| formula | symmetry | system | experiment | theory | result |
|---|---|---|---|---|---|
| tetragonal LiCd2GaS4 | I-42m | in the LiZn2GaS4 lattice | - | B3LYP | calculated minimum direct band gap 3.822 eV |
| orthorhombic BaLaNO | Pca2_1 | - | - | hybrid DFT (HSE06) | calculated minimum direct band gap 2.134 eV |
| monoclinic YAlI4 | C2/m | in the YGaI4 lattice | - | DD-RSH-CAM | calculated minimum direct band gap 1.587 eV |
| Ga2AlB2N5 | R3m | - | - | hybrid DFT (HSE06) | calculated minimum direct band gap 4.628 eV; median optical excitation energy 10.68 eV |
| CuBiS2 | R-3m | - | CuBiS2 (Pnma): band gap = 1.65 eV (approximate value) | hybrid DFT (HSE06) | calculated minimum direct band gap 2.435 eV |
| ZrS2 | P63mc | - | - | HSE12s | calculated minimum direct band gap 2.469 eV; harmonic mean of the directional hole effective masses 0.816 mₑ |
| trigonal SrSnTeO6 | P312 | - | - | PBE0-1/3 | calculated minimum direct band gap 6.537 eV; Hill shear modulus 50.51 GPa; isotropic Young's modulus in the Voigt–Reuss–Hill (VRH) scheme 130.2 GPa; elastic stiffness coefficient c11 242.9 GPa; elastic stiffness coefficient c12 114.9 GPa; elastic stiffness coefficient c13 52.34 GPa |
| triclinic C8H10N14O4 | P-1 | (001) biaxial strain, ε∥ = +2%, ε⊥ = 0 | - | rVV10 | calculated minimum direct band gap 1.951 eV |
| In2Al3P2As3 | C2 | (100) surface, 18.2 Å film | - | r2SCAN+SOC | calculated minimum direct band gap 1.561 eV |
| GaBP2 | P-4m2 | - | - | GW (G₀W₀@r2SCAN) | calculated minimum direct band gap 1.616 eV |
| trigonal ordered MgS0.25Te0.75 | P3m1 | - | - | CAM-B3LYP | calculated minimum direct band gap 5.358 eV |
| Na2H4InO4Br | P4/nmm | on the lattice of Na2H4InO4Cl | - | GAM | calculated minimum direct band gap 3.151 eV |